Calculated properties

| Formula | Symmetry | Method | Energy of mixing from CaAs and BaAs in the P-62m structure [meV/atom] |
|---|---|---|---|
| CaBaAs2 | P-62m, #189 | r2SCAN | 31.60 |